First-principles data

| formula | space group | case | method | result |
|---|---|---|---|---|
| F2N3Ti3 | I4/mmm, no. 139 | double counting: following, bands: r2scan, kelvin: 600, wavelength: 633 | r²SCAN+DMFT at 600 K with no U on the anions, paramagnetic, from the conductivity under 0.5 eV | plasma energy of the conductivity under 0.5 eV by DMFT 3.25 eV |
| O4Sn2Ti | P4_2/mbc, no. 135 | 1s core orbital of oxygen | HSE06 | binding energy from the valence band top 528.45 eV |